Computed values

| Crystal | Space group | Case | Functional | Theoretical band gap with SOC [eV] |
|---|---|---|---|---|
| YPd2Bi | Pmmn | - | r2SCAN | 0.00 |
| Y3RhPt2In3 | P-62m | - | r2SCAN | 0.00 |
| Ge2.667Si0.333N4 | P63/m | random mixed crystal | HSE06 | 3.97 |
| Yb3Si5 | P-62m | - | r2SCAN | 0.00 |
| BaPd3Sn | Imma | - | r2SCAN | 0.00 |
| Zr3IrN | Cmcm | - | r2SCAN | 0.00 |
| CrRhPdPt | P4mm | - | r2SCAN | 0.00 |
| TiRhIrGa | I-4m2 | - | r2SCAN | 0.00 |
| Ba4ZnTiTa2O12 | P4/mmm | - | HSE06 | 2.82 |
| WPd3Pt12 | P4/mmm | - | r2SCAN | 0.00 |
| MnPd4Sn | C2/m | - | r2SCAN | 0.00 |
| Ta7Fe6B8 | P6/m | - | r2SCAN | 0.00 |
| SrYSb | I4/mmm | - | r2SCAN+rVV10 | 0.00 |
| TiSnTe3 | Pnma | - | r2SCAN+rVV10 | 0.06 |
| YAgAu4 | P6/mmm | - | r2SCAN | 0.00 |
| Y0.5In0.5TaO4 | P2/c | random mixed crystal | HSE06 | 5.44 |